Calculations on CdDy (Pm-3m) with r2SCAN meta-GGA yield a reflection dip wavelength λ_dip of 390 nm and a reflectance at the dip of 43 %. With DFT (PBEsol), we obtain for SnCdPb2S4 (Pmm2) a lowest zone-center optical phonon frequency (negative if imaginary) of -31.54 cm^-1. With r2SCAN+rVV10, we obtain for AsPO4 (Pnma) a shear modulus μ of 27.0 GPa, a modulus of elasticity of 67.4 GPa, a Poisson's ratio ν of 0.25, a density ρ of 3.79 g cm⁻³, a K of 32.9 GPa and a universal anisotropy factor A_U of 2.3. With r2SCAN+rVV10, we obtain for PbXe3F18P2 (C2/m) an energy above the convex hull of 0.0 meV/atom, an energy of cohesion of 3.13 eV per atom, a density ρ of 4.39 g cm⁻³ and a formation energy with SOC of -2.034 eV per atom. With r2SCAN meta-GGA, we obtain for InGaAl4P6 (P3m1) (-3% biaxial strain in the (0001) plane, other dimensions held) a strain-induced change in total energy of 27.06 meV/atom and an average of the two in-plane principal stresses (tension taken as positive) of -7.209 GPa. With r2SCAN meta-GGA, we obtain for AgPd9Fe2 (P4/mmm) a magnetic moment at the Fe site of 3.55 μ_B. With r2SCAN meta-GGA, we obtain for MnMoZr (Imma) a d ln μ/d ln V of the magnetic moment μ of 1.77 and a K of 148 GPa. Calculations on Ni4TiHfSi4 (Cmmm) with r2SCAN meta-GGA yield a mean atomic volume of 13 Å^3/atom. With MS1, we obtain for Cr(311) (Im-3m) (slab thickness = 3.8 Å) (remark: doubtful: it includes the strain energy of another functional's geometry) an E_surf of 3.0 J/m2. In the lab, Cr (bcc, Im-3m) shows a mean surface energy of 2.32 J/m² (best value, extrapolated to 0 K). With r2SCAN+rVV10, we obtain for Au2BaGeS4 (I222) (temperature: 300 K) a median free path of the heat carriers of 14 nm, a median group velocity of heat-carrying phonons of 1.3 km s⁻¹ and a median τ of heat-carrying phonons of 11 ps. Calculations on FeLaCaO4 (P4/nmm) with HSE06 hybrid DFT yield a mean atomic volume of 13 Å^3/atom. With r2SCAN meta-GGA, we obtain for Ta7P16O56 (P-1) an average atomic basin volume of tantalum from Bader analysis of 9.6 Å³, an average atomic basin volume of phosphorus from Bader analysis of 2.9 Å³ and an average atomic basin volume of oxygen from Bader analysis of 16.9 Å³.